Simulation summary

Q: What does r2SCAN give for hexagonal TiAuZn$_4$ (space group P6/mmm)?
A: The NN Zn–Zn separation is 2.46 Å, the Ti–Zn nearest-neighbor distance is 2.82 Å and the Ti–Au nearest-neighbor distance is 2.85 Å.

Q: What does r2SCAN give for rhombohedral Na$_2$LiAlH$_6$ (space group R$\bar{3}$)?
A: The Al–H nearest-neighbor distance is 1.74 Å, the Li–H nearest-neighbor distance is 1.94 Å and the Na–H nearest-neighbor distance is 2.32 Å.

Task: estimate the r2SCAN+U result for Ca3TbTi4O12 (space group Pm).
Answer: Ti–O nearest-neighbor distance 1.95 Å, Tb–O nearest-neighbor distance 2.29 Å and Ca–O nearest-neighbor distance 2.32 Å

Q: What does r2SCAN give for Ag4InGa (space group C2/m)?
A: The Ag–Ga nearest-neighbor distance is 2.72 Å and the Ag–In nearest-neighbor distance is 2.88 Å.

Task: estimate the r2SCAN+U result for triclinic V(SO$_4$)$_2$ (space group P1).
Answer: S–O nearest-neighbor distance 1.41 Å and V–O nearest-neighbor distance 1.83 Å

Q: What does r2SCAN+U+rVV10 give for triclinic Cr(NH$_3$)$_4$(OH)Cl$_2$·2H$_2$O (space group P$\bar{1}$)?
A: The H–O nearest-neighbor distance is 0.97 Å, the N–H nearest-neighbor distance is 1.02 Å, the Cr–O nearest-neighbor distance is 1.98 Å and the H–Cl nearest-neighbor distance is 2.19 Å.

Task: estimate the r2SCAN result for monoclinic CuTh$_2$(PO$_4$)$_3$ (space group C2/c).
Answer: P–O nearest-neighbor distance 1.52 Å, Cu–O nearest-neighbor distance 1.83 Å and Th–O nearest-neighbor distance 2.28 Å

Q: What does r2SCAN+rVV10 give for monoclinic MnRhTe$_4$ (space group P2/m)?
A: The Rh–Te nearest-neighbor distance is 2.65 Å and the Mn–Te nearest-neighbor distance is 2.70 Å.

Q: What does r2SCAN give for orthorhombic Rh$_6$CuIn$_5$ (space group Cmmm)?
A: The Rh–In nearest-neighbor distance is 2.68 Å and the Rh–Cu nearest-neighbor distance is 2.71 Å.

Task: estimate the r2SCAN+U result for tetragonal Ca$_3$Co(SeO$_3$)$_4$ (space group I4$_1$/a).
Answer: Se–O nearest-neighbor distance 1.69 Å, Co–O nearest-neighbor distance 1.98 Å and Ca–O nearest-neighbor distance 2.32 Å

Q: What does r2SCAN give for hexagonal Y$_2$Ni$_7$Al$_{12}$ (space group P$\bar{6}$)?
A: The Ni–Al nearest-neighbor distance is 2.36 Å, the Y–Al nearest-neighbor distance is 3.06 Å and the Y–Ni nearest-neighbor distance is 3.07 Å.

Task: estimate the r2SCAN result for SrVHO2 (space group P4/mmm).
Answer: V–H nearest-neighbor distance 1.83 Å, V–O nearest-neighbor distance 1.96 Å and Sr–O nearest-neighbor distance 2.69 Å

Task: estimate the r2SCAN result for monoclinic La$_5$Rh$_2$O$_{12}$ (space group C2/m).
Answer: Rh–O nearest-neighbor distance 1.95 Å and La–O nearest-neighbor distance 2.43 Å

Q: What does r2SCAN give for triclinic InPO$_4$·H$_2$O (space group P$\bar{1}$)?
A: The H–O nearest-neighbor distance is 0.98 Å, the P–O nearest-neighbor distance is 1.51 Å and the In–O nearest-neighbor distance is 2.08 Å.

Q: What does r2SCAN give for Sc5Si2Bi (space group I4/mcm)?
A: The Sc–Si nearest-neighbor distance is 2.74 Å and the Sc–Bi nearest-neighbor distance is 3.08 Å.

Task: estimate the r2SCAN result for tetragonal YPd$_8$ (space group I4/mmm).
Answer: NN Pd–Pd separation 2.75 Å and Y–Pd nearest-neighbor distance 2.85 Å